First-principles data

[optB86b-vdW] K₂SnI₂F₂ (I4/mmm, No. 139): unit cell volume = 408.4 Å³, number of formula units Z = 2
[DFT (r2SCAN)] TaNbPd (P4/nmm, No. 129): conventional cell volume = 101.5 Å³, number of atoms in the cell = 6, volume per atom = 16.92 Å³